Computed values

r2SCAN+rVV10 gives cubic PaN (100) grown on cubic BAs (110) (remark: this method failed a lab check: work of separation) a work of separation of 2.25 J/m². r2SCAN+rVV10 predicts that Rb₂TiTe₂Se (C2/c) has a net moment of 0.00 μB/atom. r2SCAN predicts that Y₂Au₂In (P4/mbm) has a resistivity rise at 300 K of 0.34 % per K, a resistivity at 77 K of 9.3 μΩ cm, a resistivity of 8nm wire along best of three axes at 300 K of 30 μΩ cm, a current weighted mean free path at 300 K of 4.3 nm, a Drude lifetime at 300 K of 7.0 fs and an electronic thermal conductivity by Wiedemann Franz at 300 K of 17 W/(m K). r2SCAN+U predicts that TiVF₆ (Fm3̄m) has an electrons per atom (filled shells, Ti 3d) of 1.7, a band centre from the valence band top (filled shells, Ti 3d) of -6.72 eV, an electrons per atom (filled shells, V 3d) of 3.2, a band centre from the valence band top (filled shells, V 3d) of -1.17 eV, an electrons per atom (filled shells, F 2p) of 5.6 and a band centre from the valence band top (filled shells, F 2p) of -6.24 eV. r2SCAN+U gives BaSrInWO₆ (C2/c) a volume of 13.8 Å³/atom. r2SCAN gives Ba₅AgIn₄ (P4/mmm) a permittivity at 633 nm (ε1) of -6.8 and a permittivity at 633 nm (ε2) of 13. r2SCAN predicts that Ag₂ZnGaS₄ (I4̄) has a mean Bader basin volume (Ag) of 21.1 Å³, a mean Bader basin volume (Zn) of 13.1 Å³, a mean Bader basin volume (Ga) of 12.5 Å³ and a mean Bader basin volume (S) of 25.6 Å³. r2SCAN gives the (103) surface of Y₃SiS₂ (Immm) (top layer Y₃SiS₂, then Y₃SiS₂) a work function of 2.98 eV. r2SCAN+rVV10 gives cubic Co₂MnSn (110) grown on cubic BAs (110) (remark: this method failed a lab check: work of separation) a work of separation of 2.06 J/m². PBEsol+D3(BJ) gives the (100) surface of In₂S₃ (Imm2) (d_slab = 11.8 Å) a surface electron affinity of 4.63 eV. r2SCAN gives Sr₃Rh₂Zn₉ (Immm) an absorption of a small sphere in water (400 to 700 nm) of 24 μm²/μm³ and an absorption of a small sphere in water (700 to 1350 nm) of 4.9 μm²/μm³. r2SCAN+rVV10 gives amorphous Ti37La36Hf27 oxide (remark: a learned potential made the glass) a harmonic heat capacity (500 K) of 0.436 J/(g K) and a harmonic heat capacity (600 K) of 0.450 J/(g K).